Simulation summary

When Ag2AlGaSTe3 (P1) is calculated with MACE-MPA-0 (machine-learned potential), the conventional cell volume (8 atoms) is 233.1 Å³.

When SiTe4 (P-4) is calculated with r²SCAN+rVV10, the conventional cell volume (Z = 1) is 170.1 Å³.

When BaSb (P-6m2) is calculated with LDA, the conventional cell volume is 161.4 Å³ and the number of atoms in the cell is 4.

When CaMg15In8P8N32 (P1) is calculated with r²SCANh, the conventional cell volume is 765.4 Å³ and the number of atoms in the cell is 64.

We ran AM05 on Mo2NbN3 (P-3m1) and found that its conventional cell volume is 60.60 Å³ and its number of formula units Z is 1.

We ran r²SCAN on Ta3MoGa2C2 (P3m1) and found that its conventional cell volume is 111.7 Å³, its number of atoms in the cell is 8 and its volume per atom is 13.96 Å³.

We ran r²SCAN+rVV10 on TaNi2Si3 (P-4m2) and found that its conventional cell volume is 84.43 Å³ and its number of formula units Z is 1.

When Al4RhNi (I422) is calculated with HSE, the conventional cell volume is 178.6 Å³ and the number of formula units Z is 2.